We ran GAM on Fe₃CoS₄ [I4̄2m, No. 121] (remark: doubtful: it includes the strain energy of another functional's geometry) and found that its energy relative to the composition-weighted average of FeS and CoS in their P4/nmm forms is -31.99 meV per atom.